Compound	Space group	Theory	Result
BaCu₂Si	R3̄m	r2SCAN+rVV10	DOS within ~0.2 eV of E_F 0.406 states/eV per atom; mean magnitude of the group velocity on the Fermi surface 5.858 10⁵ m/s
C₇H₈ClN₃O₄S₂	P2₁	r2SCAN+rVV10	V_zz(Cl) 36.1 ×10²¹ V/m²; η_Q(Cl) 0.16; Cl NQCC (absolute value) 71.4 MHz; max. NQR freq. (Cl) 35.9 MHz